DFT results

GFN1-xTB (tight binding) gives Si2SnGe [C2/m] (remark: doubtful: a label or description may not fit the structure that was computed) a volume of the conventional unit cell of 204.8 Å³ and a number of atoms in the cell of 8. PBEsol gives SiGe3 [P3m1] a volume of the conventional unit cell of 90.05 Å³ and a number of formula units Z of 1.